Calculated properties

## TiSiO4 (P21/c)
PET-OMAD-S (machine-learned potential) results
unit cell volume: 108.3 Å³
number of formula units Z: 2

## Ta2O5 (Cmmm, No. 65)
MACE-MPA-0 (machine-learned potential) results
unit cell volume (Z = 2): 198.8 Å³
volume per atom: 14.20 Å³

## La2TiGaO6 (P4/mmm, No. 123)
PET-OMat-S (machine-learned potential) results
unit cell volume: 122.3 Å³
number of atoms in the cell: 10
volume per atom: 12.23 Å³

## Nb2PdSi2 (Immm, No. 71)
PET-OMat-S (machine-learned potential) results
unit cell volume: 155.2 Å³
number of atoms in the cell: 10

## AuSn (P21/m, No. 11)
DFT (LDA) results
unit cell volume (Z = 2): 84.22 Å³

## ordered In0.5Ga0.5Te0.5S0.5 (Ima2, No. 46)
MS1 results
unit cell volume: 439.7 Å³
number of atoms in the cell: 16

## KCuO (I4/mmm, No. 139)
PW91 results
unit cell volume (Z = 8): 491.1 Å³
volume per atom: 20.46 Å³

## Cr3B4 (Immm)
revTPSS results
unit cell volume: 109.3 Å³
number of formula units Z: 2

## Li2CuO2 (Immm, No. 71)
r²SCAN+rVV10 results
unit cell volume (Z = 2): 95.90 Å³

## ordered Hf2TiSi0.5Ge0.5O8 (P-4m2, No. 115)
DFT-PBEsol results
unit cell volume: 278.7 Å³
number of atoms in the cell: 24

## Mg4PbSiO8 (P3m1, No. 156)
DFT-HSE06 results
unit cell volume: 161.3 Å³
number of formula units Z: 1
volume per atom: 11.52 Å³

## Sn2PbSi (C2)
rev-vdW-DF2 results
unit cell volume: 527.7 Å³
number of formula units Z: 4

## Lu3TiSn2N2 (P3m1, No. 156)
PET-OMat-S (machine-learned potential) results
unit cell volume (Z = 1): 143.7 Å³

## Cd4BeSTe4 (Cm, No. 8)
DFT-PBEsol results
unit cell volume: 593.8 Å³
number of atoms in the cell: 20

## CaGeF6 (Fm-3m, No. 225)
DFT-PBEsol results
unit cell volume (Z = 4): 529.5 Å³

## LiCrGe2O6 (Cm, No. 8)
r²SCAN+U results
unit cell volume: 188.0 Å³
number of formula units Z: 2

## Y4ScS4 (I4/m, No. 87)
PET-MAD-S 1.6 (machine-learned potential) results
unit cell volume (18 atoms): 403.3 Å³

## In2PAs (P-4m2)
rSCAN results
unit cell volume: 108.2 Å³
number of formula units Z: 1
volume per atom: 27.05 Å³

## fcc Pt
DFT-r2SCAN results
unit cell volume: 61.32 Å³
number of atoms in the cell: 4

## ZnNi3O4 (R-3m, No. 166)
DFT-PBEsol results
unit cell volume (hexagonal axes, Z = 3): 215.9 Å³
volume per atom: 8.996 Å³

## Li2MnF4 (Fd-3m, No. 227)
DFT-PBE results
unit cell volume (Z = 8): 628.3 Å³

## Sr2ZrTiO6 (Pmm2)
rigid-ion Morse (force field) results
remark: doubtful
unit cell volume: 133.2 Å³
number of atoms in the cell: 10

## CsC2O2 (C2/m, No. 12)
DFT (LDA) results
unit cell volume: 344.6 Å³
number of atoms in the cell: 20
volume per atom: 17.23 Å³

## BaCd2As2 (I4/mmm, No. 139)
r²SCAN+rVV10 results
unit cell volume (10 atoms): 260.7 Å³
volume per atom: 26.07 Å³